Within PBEsol, a neutral platinum-on-yttrium antisite defect in YRhPtSi₂ (space group #129) (40-atom cell, chemical potentials of the pure elements) is found to have an E_form of 3.79 eV.

Fe₅MoGe₂ (space group #115) was studied in PET-OMat-S (machine-learned potential), where its isotropic shear modulus μ (Hill approximation) equals 62.08 GPa, its polycrystalline Young's modulus (Hill) equals 161.9 GPa, its highest Gamma-point phonon wavenumber of the calculated cell equals 326.2 cm^-1, its Hill-averaged Poisson ratio equals 0.304, its isotropic aggregate VP equals 5.076 km s⁻¹ and its shear sound speed (polycrystalline) equals 2.695 km s⁻¹.

Within r²SCAN+rVV10, amorphous Si66Al17B17 oxynitride with 54% N (remark: a learned potential made the glass) is found to have a longitudinal sound velocity of 8.25 km s⁻¹ and a vT of 4.74 km s⁻¹.

Rb3PuNb2O8 (space group P-3m1) was studied in r²SCAN+U, where its D_calc equals 4.99 g cm⁻³.